Simulation summary

Crystal; Space group; Case; Method; Remark; Result
rhombohedral CuMg; #166; -; r²SCAN; -; "Drude plasma energy ħΩ_p 7.62 eV; root-mean-square Fermi velocity 9.06 ×10⁵ m/s; product of resistivity and mean free path 8.36 ×10⁻¹⁶ Ω m²; smallest principal plasma frequency 7.48 eV; ħω_p (max) 7.68 eV; ρλ along the most favorable axis 8.26 ×10⁻¹⁶ Ω m²"
tetragonal Cu2GaLaSn (100); #129; 4.4 Å thick film; r2SCAN+SOC; doubtful: the cells may differ in a second way, such as a distortion that only some of them made, so their differences needn't come from the stated change; workfunction 4.1 eV